In$_{3}$Ga$_{3}$PAs$_{5}$ (R3, rhombohedral), +1% uniaxial strain parallel to [0001]; HSE06; calculated E$_{g}$ (direct) 0.443 eV
YSc$_{2}$AlN$_{4}$ (R-3m, rhombohedral), under 6 GPa pressure; revM11; calculated E$_{g}$ (direct) 8.214 eV
K$_{2}$Pt (Fm-3m, cubic); HSE06; calculated E$_{g}$ (direct) 2.243 eV
C$_{4}$H$_{15}$B$_{11}$Br$_{6}$Sn (P-1, triclinic); DD-RSH-CAM; calculated E$_{g}$ (direct) 6.561 eV
hexagonal HgO, biaxial ε$_{∥}$ = +0.75%, (10-10) plane; r2SCAN-L; calculated E$_{g}$ (direct) 1.662 eV
MgZnS$_{2}$ (R3m, rhombohedral), biaxial ε$_{∥}$ = -1.5%, (0001) plane; r2SCAN; calculated E$_{g}$ (direct) 3.111 eV
Mg$_{3}$BN$_{3}$ (P4/mmm, tetragonal); HSE06; calculated E$_{g}$ (direct) 1.450 eV
Ga$_{5}$C$_{3}$N (P6$_{3}$mc, hexagonal), at the lattice parameters of Al$_{5}$C$_{3}$N; HISS; calculated E$_{g}$ (direct) 2.256 eV
Ge$_{5}$SSe$_{3}$Te (R3m, rhombohedral); r2SCAN+SOC; calculated E$_{g}$ (direct) 0.726 eV
CdGa$_{2}$HfO$_{6}$(11-20) surface (P-3m1, trigonal), 6.8 Å thick film; HISS; calculated E$_{g}$ (direct) 4.152 eV
Mo4Se3Te5 (Cm); r2SCAN+rVV10; calculated E$_{g}$ (direct) 1.012 eV
CsAlTe$_{2}$ (C2, monoclinic); B3PW91; calculated E$_{g}$ (direct) 3.575 eV